DFT results

Compound, Symmetry, Case, Method, Remark, Result
Mg₂Ti₃VS₈, Cm, -, r²SCAN, -, magnetisation 0.21 T; spin polarisation at Fermi level 100 %
Hf₂Pd/AlN(0001̄) Schottky contact, -, -, r2SCAN with HSE06 band edges, this method failed its lab check, electron barrier 1.88 eV; hole barrier 3.73 eV
Fe2PtPd3Ir2, Pmmm, -, r²SCAN, -, volume 14.3 Å³ per atom
Ti₆Ir₅Cu, Cmmm, -, r²SCAN, -, mean Bader basin volume (Ti) 9.2 Å³; mean Bader basin volume (Ir) 21.5 Å³; mean Bader basin volume (Cu) 14.2 Å³
Sc4Sb3, I-43d, -, r2SCAN+rVV10, -, bulk modulus 79 GPa
rhombohedral Ga₂O₃(0001) with a 3C-Ag(111) overlayer, -, -, r2SCAN+rVV10, this method failed a lab check: work of separation, work of separation 1.14 J/m²
Nb3V2Ge3, P63/mcm, -, r²SCAN, -, mean Bader charge (Nb) 0.76 e; mean Bader charge (V) 0.79 e; mean Bader charge (Ge) -1.29 e
CuCrTiS₄, P2/m, -, r²SCAN, -, energy of formation -1.07 eV per atom
LiIrAl2, Fm-3m, -, r²SCAN, -, interband ε2 (0.5 eV) 37; interband ε2 (0.75 eV) 30; interband ε2 (1 eV) 20; interband ε2 (1.25 eV) 11; interband ε2 (1.5 eV) 6.3; interband ε2 (2 eV) 3.4
Li₄Cu₃CrO₈, R3̄m, -, r²SCAN, -, volume 8.6 Å³ per atom
K4Ta2S11, P-1, -, r2SCAN+rVV10, -, electron density of states mass 4.3 m_e; effective density of conduction states at 300 K 2.3e+20 per cm³; distance to the next conduction band 0.04 eV; hole mass 7.2 m_e; hole density of states mass 6.7 m_e; effective density of valence states at 300 K 4.3e+20 per cm³
CsUZrTe₅, Pmma, "+1.5% shear, axes [001] and [010]", PBEsol+SOC, -, "density of states within about 0.4 eV of the Fermi level 0.832 states/eV per atom; largest spin moment on one atom 1.439 μB; largest orbital moment on one atom, in size 2.140 μB"
AgTa₂Te₄, Pm, -, r2SCAN+rVV10, -, unscreened plasma energy of free electrons 1.99 eV; least unscreened plasma energy over polarisations 1.47 eV; lowest plasmon 17.84 eV; sunlight absorbed by an opaque piece 61 %; daylight through a 10 nm film 43 %; width of hyperbolic range 0.00 eV
Cr3S4-type Co₃Se₄, -, -, r²SCAN, -, nearest neighbours (Co–Se) 2.36 Å
GeSiO₄, P3₁21, substitutional vanadium on the Ge site, r2SCAN with HSE06 band edges, -, unpaired electrons (charge +1) 0.00; unpaired electrons (charge 0) 1; unpaired electrons (charge -1) 2
C₇H₆ClN₅, P2₁/c, -, r2SCAN+rVV10, -, energy of formation 0.04 eV per atom